Calculated properties

According to DFT-r2SCAN, K2ZrIrO6 (Fm-3m) has a Fermi-level density of states g(EF) in the presence of SOC of 0.10 per eV per atom and a cohesive energy including spin-orbit coupling of 5.14 eV atom⁻¹.
According to DFT-r2SCAN, HfRhIrZn (No. 216) has a Fermi-level density of states g(EF) in the presence of SOC of 0.12 per eV per atom and a cohesive energy including spin-orbit coupling of 5.64 eV atom⁻¹.
At the DFT-r2SCAN level, Pd₂SnSb (No. 51) shows a Fermi-level density of states g(EF) in the presence of SOC of 0.38 per eV per atom.
At the DFT-r2SCAN level, Fe₆CoIr₅ (No. 71) shows a Fermi-level density of states g(EF) in the presence of SOC of 0.74 per eV per atom and a cohesive energy including spin-orbit coupling of 5.50 eV atom⁻¹.